First-principles data

| Crystal | Symmetry | Case | expt. | Theory | Remark | Result |
|---|---|---|---|---|---|---|
| SnRu2Mg | Fm-3m, cubic | - | - | r²SCAN | - | saturation magnetic polarisation Js 0.10 T; spin polarization at EF -36 % |
| Hf4C3N | Cmmm, orthorhombic | - | - | HSE | - | electronic DOS in a window of about ±0.2 eV centered on the Fermi energy 0.122 states/eV per atom |
| CuYPH | P4/nmm, tetragonal | - | - | r²SCAN | - | electric field gradient Vzz at P 2.24 ×10²¹ V/m²; EFG asymmetry parameter η at the P site 0.00; electric field gradient Vzz at H -0.01 ×10²¹ V/m² |
| Cd2Si3Se4S4 | P-4, tetragonal | - | - | r²SCAN | - | heat of formation -0.66 eV per atom |
| CuLuGe | P63/mmc, hexagonal | at the lattice parameters of LuCuSi | - | vdW-DF-cx | - | electronic DOS in a window of about ±0.2 eV centered on the Fermi energy 0.361 states/eV per atom |
| double perovskite La2MgGeO6 | - | point defect Re_Ge, 1 of 4 replaced | - | HSE | - | lattice parameter a 5.548 Å; cell parameter along the c axis 13.37 Å; average bond length at the dopant site (6 nearest neighbors) 2.000 Å; relative variation of the volume per atom 1.761 % |
| Pb4GeTeS4 | R3m, rhombohedral | - | - | r²SCAN + spin-orbit coupling | - | spin-splitting energy ΔE (VB) 85 meV; valence-band linear Rashba/Dresselhaus spin-splitting coefficient 1.9 eV Å; conduction-band spin splitting Δc 85 meV; coefficient α of the linear-in-k spin splitting in the conduction band 1.9 eV Å |
| niobium mononitride (NbN) | I41md, tetragonal | - | NbN (phase not stated): formation enthalpy -59 kcal/mol (298 K) | r²SCAN | - | heat of formation -1.30 eV per atom |
| NbNiP | Pnma | - | - | r²SCAN | - | Nb RMS displacement per axis at 0 K 0.033 Å; Ni RMS displacement per axis at 0 K 0.041 Å; P RMS displacement per axis at 0 K 0.043 Å |
| Ba3HfSn2O9 | P-3m1 | - | - | r²SCAN | - | 11 component of the elastic stiffness tensor in Voigt notation 300 GPa; 12 component of the elastic stiffness tensor in Voigt notation 94.2 GPa; 13 component of the elastic stiffness tensor in Voigt notation 95.2 GPa; 33 component of the elastic stiffness tensor in Voigt notation 299 GPa; 44 component of the elastic stiffness tensor in Voigt notation 104 GPa; 14 component of the elastic stiffness tensor in Voigt notation -1.5 GPa |
| NbCaSi2O7 | C2, monoclinic | - | - | r²SCAN and HSE06 | - | 11 component of the elastic stiffness tensor in Voigt notation 297 GPa; 12 component of the elastic stiffness tensor in Voigt notation 104 GPa; 13 component of the elastic stiffness tensor in Voigt notation 116 GPa; 22 component of the elastic stiffness tensor in Voigt notation 204 GPa; 23 component of the elastic stiffness tensor in Voigt notation 134 GPa; 33 component of the elastic stiffness tensor in Voigt notation 195 GPa |
| Ga2Ni3Fe | P-3m1, trigonal | - | - | r²SCAN | - | D(EF) 0.60 per eV per atom |
| LaSb5O12 | R-3m, rhombohedral | point defect V_O, 18h position, fractional coordinates 0.13, 0.87, 0.72 | - | r²SCAN with HSE06 band edges | further charges may be stable | emission linewidth at room temperature for electron capture by the +2 charge state 0.66 eV |
| MnAu2Zn | Fm-3m | - | MnAu2Zn (B2, Pm-3m): saturation moment per atom 1.15 μB | r²SCAN | - | saturation magnetic polarisation Js 0.78 T; spin polarization at EF -23 % |
| AlGa3BAs5 | Cm, monoclinic | (010) facet, slab thickness = 7.7 Å | - | HSE | - | surface ionization potential (IP) 5.46 eV |
| Pd3Zn | Pm-3m | +1.5% biaxial strain in the (001) plane, other dimensions held | - | GGA-PBEsol | - | wavenumber of the lowest-lying optical phonon at the Brillouin zone centre (negative if imaginary) 128.2 cm⁻¹ |
| Sc2CrF8 | C2/m | (110) surface, 5.1 Å film | - | HSE | - | surface ionization potential (IP) 7.43 eV |
| F-43m InAs(110) on F-43m AlAs(100) | - | - | - | r²SCAN+rVV10 | - | work of separation 1.07 J/m^2; shortest interatomic distance across the interface 2.42 Å; dipole potential step across the interface -0.93 eV |
| Ag2CdSiTe2Se2 | C2 | interstitial H, in the growth that favours it most | - | r²SCAN+rVV10 with HSE06 band edges | - | defect formation energy at mid-gap 1.58 eV |
| La5Si3 | P63/mcm | - | - | r²SCAN | - | saturation magnetic polarisation Js 0.12 T; spin polarization at EF 34 % |
| silver(I) chromate (Ag2CrO4) | Fddd, orthorhombic | - | - | r²SCAN shifted to the HSE06 gap | - | index of refraction along a at a wavelength of 589 nm 3.15; index of refraction for b-polarized light (589 nm) 2.70; index of refraction for c-polarized light (589 nm) 2.91 |
| InSr2LiB4O10 | P21/c, monoclinic | - | - | r²SCAN | - | convex hull distance ΔE_hull 5 meV/atom; cohesive energy (E_coh) 6.10 eV per atom; theoretical density 4.07 g/cm^3 |
| tetragonal zirconium dioxide | - | under +1.5% shear between [100] and [001] | - | MACE-MPA-0 (machine-learned potential) | - | E_strained − E_unstrained -0.033 meV/atom; σ_shear -0.054 GPa |
| barium hexafluorostannate (BaSnF6) | R-3, rhombohedral | holes in the valence band | - | r²SCAN + spin-orbit coupling | The holes are so heavy that they may hop rather than move in bands, which the calculation assumes | thermopower at 600 K for a doping level of 1e+18 cm⁻³ 935 μV/K; thermopower at 600 K for a doping level of 1e+19 cm⁻³ 737 μV/K; thermopower at 600 K for a doping level of 1e+20 cm⁻³ 538 μV/K; thermopower at 600 K for a doping level of 1e+21 cm⁻³ 340 μV/K |
| NaBa4B10O18ClF2 | P21/c | - | - | r²SCAN | - | calculated band gap 5.71 eV |
| Zn2RhTi | F-43m, cubic | - | - | r²SCAN | - | shortest Rh–Zn bond length 2.64 Å; shortest Ti–Rh bond length 2.64 Å; Zn–Zn nearest-neighbor distance 2.64 Å |
| film of rhombohedral Pt3Te4 (0001) on wurtz-stannite Cu2CdSiS4 (110) | - | - | - | r²SCAN+rVV10 | this method failed a lab check: work of separation | work of separation 0.32 J/m^2 |
| TaCuAg2Te4 | P-42m, tetragonal | temperature: 600, bands: hse06, carriers: electrons, doping: 19 | - | AMSET without the carriers' screening of phonons (r²SCAN's bands fitted to HSE06's, with spin-orbit coupling) | - | n-type Seebeck coefficient S (10¹⁹ cm⁻³, 600 K, AMSET) -500 μV/K; AMSET power factor at 600 K and optimal electron doping 17.2 μW/(cm K²); n-type PF_max at 600 K (AMSET, best axis) 22.5 μW/(cm K²); thermoelectric power factor (PF) anisotropy ratio, best/worst axis, with electron doping optimised for the best axis (AMSET, T = 600 K) 1.5; maximum n-type thermoelectric figure of merit at 600 K for an assumed κL 0.75 |
| strontium hydroxide (Sr(OH)2) | Pnma, orthorhombic | holes in the valence band | - | HSE06 + spin-orbit coupling | - | max. power factor/τ (T = 300 K) 11 ×10¹⁰ W/(m K² s); max. power factor/τ (T = 600 K) 20 ×10¹⁰ W/(m K² s); max. power factor/τ (T = 900 K) 23 ×10¹⁰ W/(m K² s) |
| InNi2Sc4Ge4 | C2/m, monoclinic | - | - | r²SCAN | - | electric field gradient Vzz at Ni -1.11 ×10²¹ V/m²; EFG asymmetry parameter η at the Ni site 0.21; magnitude of CQ(Ni) 4.34 MHz; highest zero-field quadrupole resonance frequency of the Ni nuclei 2.19 MHz; electric field gradient Vzz at In -4.40 ×10²¹ V/m²; EFG asymmetry parameter η at the In site 0.97 |
| Al5InSr5 | P-6m2, hexagonal | - | - | r²SCAN | - | electric field gradient Vzz at In 4.29 ×10²¹ V/m²; EFG asymmetry parameter η at the In site 0.00; magnitude of CQ(In) 80.1 MHz; highest zero-field quadrupole resonance frequency of the In nuclei 13.4 MHz |
| V2Ti | I4/mmm, tetragonal | (110) facet | - | r²SCAN | - | work function φ 4.59 eV |